Simulation summary

formula; space group; case; method; remark; highest power factor over relaxation time (300 K) [×10¹⁰ W/(m K² s)]; highest power factor over relaxation time (600 K) [×10¹⁰ W/(m K² s)]; highest power factor over relaxation time (900 K) [×10¹⁰ W/(m K² s)]
Zr3GeO8; I-42m; electrons; r2SCAN + spin-orbit coupling; -; 23; 41; 46
IrBiAs; P21/c; holes; r2SCAN + spin-orbit coupling; The undoped crystal's own electrons and holes change the coefficient by 10 μV/K or more up to 10¹⁸ per cm³ at 300 K, up to 10²⁰ at 600 K and up to 10²⁰ at 900 K, and the second set's often at heavier doping and lower temperature too. Those values hang on the gap, and on giving electrons and holes the same relaxation time. r2SCAN usually makes a gap too narrow. HSE06 gives these bands a gap of 0.35 eV; 12; 35; 54